First-principles data

DFT (r2SCAN) run on Y2GeO5 in C2/c, at 300 K finished: lattice component of thermal conductivity (κl) = 3.2 W m-1 K-1, phonon thermal conductivity of the isotopically pure crystal = 3.2 W m-1 K-1, lattice thermal conductivity at a grain size of 100 nm = 2.5 W m-1 K-1, lattice component of thermal diffusivity = 1.4 mm²/s, volumetric specific heat at constant volume = 2.25 MJ/(m³ K), heat-capacity-weighted anharmonic phonon linewidth as a percentage of frequency = 2.2
r2SCAN with spin–orbit coupling run on RbZnBrCl2 in P21/m finished: valence-band spin-splitting energy = 0.00 meV, k-linear spin-splitting coefficient of the valence band = 0.00 eV Å, spin splitting of the conduction band = 0.00 meV, conduction-band spin-splitting coefficient α = 0.00 eV Å
DFT (r2SCAN) run on Ba2YAuO6 in Fm-3m, at 600 K finished: median heat-carrier MFP = 3.9 nm, κ-weighted median phonon speed = 2.8 km s⁻¹, thermal-conductivity-weighted median phonon lifetime = 1.8 ps
r2SCAN+rVV10 with HSE06 band edges run on ordered Mg0.8Zn0.2Se in R3m, Se antisite on the Zn site, in the growth that favours it most finished: energy of defect formation with the Fermi level at the gap centre = 1.46 eV